[DFT (r2SCAN)] SrMn₂GaAsO₃ (I4mm, #107): unit cell volume (16 atoms) = 230.9 Å³
[rigid-ion Morse (force field)] magnesium zinc oxide (MgZn₂O₃) (P3̄m1, #164): conventional cell volume = 110.5 Å³, number of atoms in the cell = 12, volume per atom = 9.208 Å³
[DFT-PBEsol] Cu₄In₄Se₇S (Imm2, #44): cell volume V = 758.3 Å³, number of formula units Z = 2
[DFT (r2SCAN)] Ba₂Cd(BO₃)₂ (C2/m, #12): volume of the conventional unit cell = 300.1 Å³, number of atoms in the cell = 22, volume per atom = 13.64 Å³
[DFT-PBEsol] FePd (R-3m): conventional cell volume (hexagonal axes) = 79.65 Å³, number of atoms in the cell = 6, volume per atom = 13.27 Å³
[DFT (r2SCAN)] cesium chromium fluoride (CsCrF₃) (P3₁21, #152): unit cell volume = 248.1 Å³, number of atoms in the cell = 15
[r²SCAN+D3] spinel ZnCr₂Se₄ (remark: D3 may have made this false): unit-cell volume = 1147 Å³, number of atoms in the cell = 56, volume per atom = 20.49 Å³
[MACE-MPA-0 (machine-learned potential)] Ga₂O₂Se (I4/mmm, #139): volume of the unit cell = 138.9 Å³, number of formula units Z = 2
[DFT (r2SCAN)] BaRh2BiSb (I4mm): cell volume V (Z = 2) = 257.1 Å³
[DFT (r2SCAN)] melilite-type Ba₂CdGe₂O₇: volume of the unit cell = 416.9 Å³, number of formula units Z = 2
[PBEsol+SOC] B20 PtAl (P213): volume of the conventional unit cell (Z = 4) = 115.1 Å³
[r²SCAN+rVV10] C9H14N2O2S2 (P-1): cell volume = 557.4 Å³, number of atoms in the cell = 58
[DFT (r2SCAN)] In₂SeS (R3m, #160): unit cell volume (hexagonal axes, 12 atoms) = 349.2 Å³
[r²SCAN+rVV10] thallium strontium neptunium sulfide (Tl₂SrNpS₄) (P2/m, #10): volume of the unit cell (8 atoms) = 220.4 Å³
[DFT-PBEsol] Ta-Ru-Fe compound Ta₄RuFe₃ (P4/mmm, #123): conventional cell volume (Z = 1) = 114.9 Å³
[HISS] lithium nickel antimonide (LiNi₄Sb₂) (R3̄m, #166) (remark: doubtful: it relaxed to a cell whose proportions differ from the given one's by over 8%): conventional cell volume (hexagonal axes) = 314.4 Å³, number of atoms in the cell = 21
[PET-OMat-S (machine-learned potential)] InGaAl2SbAs3 (Cm): cell volume = 426.2 Å³, number of formula units Z = 2
[r²SCAN+rVV10] Ir-Pd-Pt compound IrPdPt (P4/nmm, #129): unit cell volume = 175.3 Å³, number of atoms in the cell = 12
[PET-MAD-S 1.6 (machine-learned potential)] Au-Zn compound AuZn₄ (I4/mmm, #139): cell volume V = 151.0 Å³, number of atoms in the cell = 10
[DFT (r2SCAN)] HfZrO4 (P21212): conventional cell volume = 147.6 Å³, number of atoms in the cell = 12
[DFT-PBEsol] rock-salt caesium fluoride: unit cell volume (Z = 4) = 211.4 Å³
[DFT-PBE] aluminum gallium antimonide (AlGaSb₂) (P3m1, #156): unit cell volume = 120.5 Å³, number of formula units Z = 1, volume per atom = 30.12 Å³
[DFT (r2SCAN)] calcium lead zinc fluoride (CaPbZn₂F₈) (I4̄, #82): unit-cell volume = 331.0 Å³, number of atoms in the cell = 24, volume per atom = 13.79 Å³
[PET-OMAD-S (machine-learned potential)] silver bismuth oxide (AgBiO₂) (P4mm, #99): unit-cell volume = 60.07 Å³, number of formula units Z = 1